CaZn2In (Fm-3m) was studied in r2SCAN, where its states at the Fermi level equals 0.27 per eV per atom.
Within PBEsol, HfZr2CN2 (I4/mmm) (remark: without LO-TO splitting) is found to have a top optical phonon of 566 cm⁻¹.